When Zr<sub>2</sub>NiCo<sub>3</sub> (R-3m, #166) is calculated with EAM (force field), the unit-cell volume (hexagonal axes, 18 atoms) is 247.8 Å³.
When BaCN<sub>2</sub> (C2/m, #12) is calculated with r2SCAN+rVV10, the unit cell volume (Z = 2) is 159.6 Å³.
When Cu<sub>4</sub>Co<sub>2</sub>SiGeO<sub>10</sub> (Cm, #8) is calculated with PET-OMat-S (machine-learned potential), the cell volume is 433.0 Å³ and the number of formula units Z is 2.
When TaZnAl<sub>2</sub> (P4/mmm, #123) is calculated with BEEF-vdW, the unit cell volume is 62.66 Å³ and the number of formula units Z is 1.